First-principles data

formula & symmetry & theory & vibrational entropy (50 K) [J/(mol K)] & vibrational entropy (100 K) [J/(mol K)] & vibrational entropy (200 K) [J/(mol K)] & vibrational entropy (298 K) [J/(mol K)] & vibrational entropy (600 K) [J/(mol K)] & vibrational entropy (1000 K) [J/(mol K)] \\
\hline
CaNb$_{4}$O$_{11}$ & P6$_{3}$22, #182 & DFT (r2SCAN) & 19 & 72 & 197 & 306 & 542 & 736 \\
SrGe$_{2}$B$_{2}$O$_{8}$ & Pnma, #62 & DFT (r2SCAN) & 13 & 49 & 130 & 200 & 370 & 521 \\